{"formula": "Ba7Pd(BO3)6", "sg": "R-3", "xc": "r2SCAN", "rms displacement at 298 K (O, c) [Å]": 0.100, "rms displacement at 298 K (O, perpendicular to c) [Å]": 0.107}